Q: What does r²SCAN give for Rb$_{3}$LiZn$_{2}$F$_{8}$ (rubidium lithium zinc fluoride) (P$\bar{3}$m1, no. 164)?
A: The field gradient Vzz (Li) is -0.063 ×10²¹ V/m², the field gradient's asymmetry (Li) is 0.00, the quadrupole coupling size (Li) is 0.061 MHz, the highest NQR line (Li) is 0.031 MHz, the field gradient Vzz (Zn) is -4.00 ×10²¹ V/m² and the field gradient's asymmetry (Zn) is 0.00.

Q: What does r²SCAN give for Zr$_{3}$NbPd$_{12}$ intermetallic (P4/mmm, no. 123)?
A: The field gradient Vzz (Nb) is -0.65 ×10²¹ V/m², the field gradient's asymmetry (Nb) is 0.00, the quadrupole coupling size (Nb) is 5.03 MHz and the highest NQR line (Nb) is 0.838 MHz.

Task: estimate the r²SCAN result for CaCuZnGe$_{2}$ (calcium copper zinc germanide) (I$\bar{4}$m2, no. 119).
Answer: field gradient Vzz (Ca) 0.52 ×10²¹ V/m², field gradient's asymmetry (Ca) 0.00, quadrupole coupling size (Ca) 0.518 MHz, highest NQR line (Ca) 0.111 MHz, field gradient Vzz (Cu) -1.41 ×10²¹ V/m² and field gradient's asymmetry (Cu) 0.00

Task: estimate the r²SCAN result for BaAgIn$_{2}$ intermetallic (R3m, no. 160).
Answer: field gradient Vzz (Ba) -4.80 ×10²¹ V/m², field gradient's asymmetry (Ba) 0.00, quadrupole coupling size (Ba) 27.4 MHz, highest NQR line (Ba) 13.7 MHz, field gradient Vzz (Ag) 9.59 ×10²¹ V/m² and field gradient's asymmetry (Ag) 0.00

Task: estimate the r²SCAN result for B$_{2}$BaMgO$_{5}$ (C2, no. 5).
Answer: field gradient Vzz (Ba) -8.39 ×10²¹ V/m², field gradient's asymmetry (Ba) 0.39, quadrupole coupling size (Ba) 47.9 MHz, highest NQR line (Ba) 24.5 MHz, field gradient Vzz (Mg) 3.84 ×10²¹ V/m² and field gradient's asymmetry (Mg) 0.09

Q: What does r²SCAN give for Sc$_{2}$TiAlN (scandium titanium aluminum nitride) (P4/mmm, no. 123)?
A: The field gradient Vzz (N) is -1.13 ×10²¹ V/m², the field gradient's asymmetry (N) is 0.00, the quadrupole coupling size (N) is 0.559 MHz and the highest NQR line (N) is 0.420 MHz.

Task: estimate the r²SCAN result for YNb2Co2 (I4/mmm).
Answer: field gradient Vzz (Y) 2.49 ×10²¹ V/m², field gradient's asymmetry (Y) 0.00, field gradient Vzz (Nb) 8.14 ×10²¹ V/m², field gradient's asymmetry (Nb) 0.00, quadrupole coupling size (Nb) 63.0 MHz and highest NQR line (Nb) 10.5 MHz

Q: What does r²SCAN give for EuMnH$_{5}$ (europium manganese hydride) (Pnma, no. 62)?
A: The field gradient Vzz (Eu) is 4.82 ×10²¹ V/m², the field gradient's asymmetry (Eu) is 0.29, the quadrupole coupling size (Eu) is 105 MHz, the highest NQR line (Eu) is 31.1 MHz, the field gradient Vzz (Mn) is 5.59 ×10²¹ V/m² and the field gradient's asymmetry (Mn) is 0.16.

Q: What does r²SCAN give for Li$_{2}$SnN$_{2}$ (lithium tin nitride) (P$\bar{3}$m1, no. 164)?
A: The field gradient Vzz (Li) is 0.017 ×10²¹ V/m², the field gradient's asymmetry (Li) is 0.00, the quadrupole coupling size (Li) is 0.016 MHz, the highest NQR line (Li) is 0.008 MHz, the field gradient Vzz (Sn) is 1.34 ×10²¹ V/m² and the field gradient's asymmetry (Sn) is 0.00.

Q: What does r2SCAN+rVV10 give for AgSn$_{3}$Se$_{6}$ (silver tin selenide) (R3, no. 146)?
A: The field gradient Vzz (Ag) is 15.7 ×10²¹ V/m² and the field gradient's asymmetry (Ag) is 0.00.

Task: estimate the r²SCAN result for Zr$_{4}$FeZn intermetallic (P4/mcc, no. 124).
Answer: field gradient Vzz (Zn) 4.20 ×10²¹ V/m², field gradient's asymmetry (Zn) 0.00, quadrupole coupling size (Zn) 12.4 MHz and highest NQR line (Zn) 3.71 MHz

Task: estimate the r²SCAN result for NdIrGe (neodymium iridium germanide) (Pnma, no. 62).
Answer: field gradient Vzz (Ge) 5.99 ×10²¹ V/m², field gradient's asymmetry (Ge) 0.07, quadrupole coupling size (Ge) 28.4 MHz and highest NQR line (Ge) 4.73 MHz

Q: What does r²SCAN give for Ca4In3 (R-3)?
A: The field gradient Vzz (In) is -10.8 ×10²¹ V/m², the field gradient's asymmetry (In) is 0.36, the quadrupole coupling size (In) is 201 MHz and the highest NQR line (In) is 33.1 MHz.

Task: estimate the r²SCAN result for Sr2PdCu4Ga3 (P-4m2).
Answer: field gradient Vzz (Sr) -0.49 ×10²¹ V/m², field gradient's asymmetry (Sr) 0.12, quadrupole coupling size (Sr) 3.63 MHz, highest NQR line (Sr) 0.604 MHz, field gradient Vzz (Pd) 2.80 ×10²¹ V/m² and field gradient's asymmetry (Pd) 0.00

Task: estimate the r²SCAN result for Ca$_{2}$AgZn$_{3}$Ge$_{4}$ (calcium silver zinc germanide) (P$\bar{4}$m2, no. 115).
Answer: field gradient Vzz (Ca) 0.92 ×10²¹ V/m², field gradient's asymmetry (Ca) 0.40, quadrupole coupling size (Ca) 0.909 MHz, highest NQR line (Ca) 0.192 MHz, field gradient Vzz (Ag) -3.03 ×10²¹ V/m² and field gradient's asymmetry (Ag) 0.00

Q: What does r2SCAN+rVV10 give for Tl$_{3}$CeY$_{3}$Se$_{8}$ (thallium cerium yttrium selenide) (R$\bar{3}$m, no. 166)?
A: The field gradient Vzz (Tl) is -6.14 ×10²¹ V/m², the field gradient's asymmetry (Tl) is 0.05, the field gradient Vzz (Y) is 1.18 ×10²¹ V/m² and the field gradient's asymmetry (Y) is 0.27.